[a photodiode's simulation (drift-diffusion, with HSE06's gap and AMSET on r2SCAN's bands)] beta-V2O5 [P21/m]: QE at 248 nm = 100 %